Computed values

According to DFT (r2SCAN), monoclinic CaC4O4 (C2/c) has a total magnetic moment of 0.00 μB per formula unit. According to DFT (r2SCAN), triclinic TlSbSe2 (P-1) has a total spin moment of 0.00 μB/formula unit. According to r2SCAN+rVV10, monoclinic sodium thorium plutonium telluride (Na2ThPuTe4) (P2/m) has a magnetic moment per formula unit of 5.90 μB. According to DFT-PBEsol, hexagonal NiAg3 intermetallic (P-6m2) (remark: doubtful) has a magnetic moment per formula unit of 0.08 μB. According to r2SCAN+rVV10, tetragonal Li8Zn4GaGe2VS16 (I-4) has a magnetic moment of 0.00 μB/formula unit. At the DFT (r2SCAN) level, orthorhombic rhodium vanadium oxide (RhVO4) (Pnc2) shows a total magnetic moment per formula unit of 0.00 Bohr magnetons. At the DFT (r2SCAN) level, orthorhombic LuPb3 intermetallic (Pmmn) shows a total spin moment of 0.00 μB per formula unit. According to r2SCAN+U, La2Ga2VO7F (P4bm) has a total magnetic moment per formula unit of 0.00 Bohr magnetons. At the r2SCAN+rVV10 level, tetragonal BiOCl shows a total magnetic moment of 0.00 μB per formula unit. At the DFT (r2SCAN) level, tetragonal zinc aluminum oxide (Zn3AlO4) (I-42m) shows a magnetic moment of 0.00 μB per formula unit. At the DFT (r2SCAN) level, rhombohedral zinc gallium aluminum oxide (Zn4Ga5Al3O16) (R3m) shows a magnetic moment per formula unit of 0.00 μB. At the DFT (r2SCAN) level, HgReF6 (R-3) shows a magnetic moment per formula unit of 0.00 μB. At the DFT-PBE level, monoclinic hafnium vanadium oxide (HfVO4) (P2_1/c) shows a total magnetic moment per formula unit of 1.00 Bohr magnetons. According to DFT-PBE, cubic GaAsSe (P2_13) has a net moment per formula unit of 0.00 μB. At the DFT (r2SCAN) level, orthorhombic Co3Pd3In2Bi2 intermetallic (Pmm2) (remark: another spin order may be lower) shows a magnetic moment of 3.14 μB per formula unit. At the DFT (r2SCAN) level, rhombohedral Zn5B12N2 (R-3m) shows a total magnetic moment per formula unit of 0.00 Bohr magnetons. At the DFT (r2SCAN) level, MgPt2Si (P-6m2) shows a magnetic moment of 0.00 μB per formula unit. At the DFT (r2SCAN) level, orthorhombic strontium copper iron fluoride (SrCuFe2F8) (Cmmm) (remark: another spin order may be lower) shows a magnetic moment of 9.0 μB/formula unit. According to DFT (r2SCAN), Cu3VO6 (Cmc21) has a total magnetic moment of 0.00 μB per formula unit. According to DFT (r2SCAN), wurtzite GaN (P63mc) has a magnetic moment of 0.00 μB per formula unit. At the r2SCAN+rVV10 level, orthorhombic lanthanum scandium antimonide (La3ScSb2) (Immm) shows a total spin moment of 3.01 μB per formula unit. According to r2SCAN+rVV10, orthorhombic thallium gallium oxide (TlGaO2) (Ima2) has a total magnetic moment per formula unit of 0.00 μB. At the r2SCAN+U+rVV10 level, triclinic sodium copper manganese bromide (Na2CuMnBr6) (P1) shows a total spin moment per formula unit of 4.0 μB. At the B3LYP level, cubic Laves phase Cr2Zr (remark: in its own antiferromagnetic order) shows a magnetic moment of 0.00 μB/formula unit. At the PBE+U level, orthorhombic NiLiGe2O6 (C222) shows a magnetic moment per formula unit of 0.00 μB. At the r2SCAN+rVV10 level, VF5 (Pnma) shows a net moment per formula unit of 0.00 μB. According to DFT-PBE, tetragonal Sb2TaOsO8 (I-4) (remark: another spin order may be lower) has a net magnetic moment of 0.75 μB per formula unit. According to r2SCAN+U, KU2O6 (P212121) has a magnetic moment per formula unit of 0.00 μB. According to DFT (LDA), tetragonal Ru2Co2PtNi intermetallic (P4/mmm) (remark: another spin order may be lower) has a net magnetic moment of 3.43 μB per formula unit. At the DFT-PBEsol level, ZrTi2VS8 (P2/m) (remark: another spin order may be lower) shows a magnetic moment per formula unit of 0.83 μB. At the DFT (r2SCAN) level, V3GaSi5 (P3121) shows a total spin moment of 0.00 μB per formula unit. According to DFT-PBEsol, orthorhombic calcium rhodium germanide (Ca3Rh2Ge3) (Cmcm) has a net moment of 0.00 μB/formula unit.